L-Mg2NF, vacancy on the Mg sublattice, at the chemical potential limit most favorable to the defect; r2SCAN with HSE06 band edges; E_f(q = +4, EF = E_VBM): 3.81 eV; E_f(q = +1, EF = E_VBM): 4.63 eV; E_f(q = -1, EF = E_VBM): 5.42 eV; E_f(q = -2, EF = E_VBM): 7.32 eV
CaIrSn2 (space group Cmcm); PBEsol+SOC; Drude plasma energy: 3.6 eV; root-mean-square Fermi velocity: 0.52 ×10⁶ m/s; ħω_ln: 13 meV; root-mean-square phonon energy ħω_2 weighted by electron–phonon coupling: 15 meV; electron-phonon coupling constant λ times mean square phonon energy: 73 meV²; phonon energy ħω where cumulative λ(ω) reaches λ/2: 14 meV
Se in place of Ge at the interface of NiGe(101) on Ge(111), 1.79×10¹⁴ per cm²; HSE06 (remark: an idealized interface; the same calculation in r2SCAN failed its lab check); relative energy E_rel on an interior Ge lattice site (main interface site taken as zero): 2.77 eV; dopant energy on the Ge lattice site in the third Ge atomic layer from the interface, relative to the primary interface site: 2.08 eV; E(Ge site, 1st atomic layer of NiGe) − E(main interface site): 0.00 eV; substitutional impurity energy on the germanium site in the bulk region of NiGe, referenced to the principal interface site: 1.57 eV
Ta4MnC3 (space group P63/mmc, No. 194); r²SCAN; K0: 220 GPa
Mn8Co (space group I4/mmm, No. 139); r²SCAN; theoretical density: 6.54 g cm⁻³; energy relative to competing phases: 34 meV/atom; cohesion energy: 3.44 eV per atom; total density of states (TDOS) at EF: 0.73 per eV per atom
SrPd4Zn8 (space group I4/mmm, No. 139); r²SCAN; spectral width of the hyperbolic regime: 0.00 eV; mean imaginary part of the interband dielectric function from 800 to 2500 nm: 32
Fe6CoPd5 (space group Immm, No. 71), (001) face, slab thickness = 16.8 Å; r²SCAN; theoretical E_gap: 0.00 eV
Nb7Rh6 (space group R-3m, No. 166); r²SCAN; volume per atom: 16.1 Å3/atom
CsOsF6 (space group R-3m, No. 166), ε_[1-100] = +1%, uniaxial; r²SCAN; theoretical E_gap: 2.10 eV
Pd3Ag2Al (space group C2/m, No. 12), Pb atom occupying an Al lattice site, site fraction 1/6; r2SCAN+rVV10; electronic density of states near the Fermi level (within about 0.4 eV): 0.268 states/eV per atom
Ag2GeTeS2 (space group Imm2, No. 44); r2SCAN+rVV10; elastic tensor component C11: 78.0 GPa; elastic tensor component C12: 39.9 GPa; elastic tensor component C13: 49.8 GPa; elastic tensor component C22: 80.4 GPa; elastic tensor component C23: 50.3 GPa; elastic tensor component C33: 69.2 GPa
NaCaBeSi2O6F (space group P212121); HSE06; theoretical E_gap: 7.30 eV
PdPtNi2 (space group P4/mmm, No. 123), lattice parameters set to FePtNi2 values; GGA-PBEsol; theoretical E_gap: 0.00 eV
La2Pt6Al (space group P-3m1, No. 164); r²SCAN; modulus of rigidity: 47.1 GPa; Young's modulus (Y): 128 GPa; Poisson's ratio σ: 0.36; theoretical density: 14.3 g cm⁻³; K: 152 GPa; universal elastic anisotropy index: 0.89
CdInBr3 (space group Pnma, No. 62), lattice parameters set to MgInBr3 values; r²SCAN; mh* (harmonic average over directions): 9.241 m0
Cu3AsO4 (space group P-43m, No. 215); HSE06; theoretical E_gap: 0.37 eV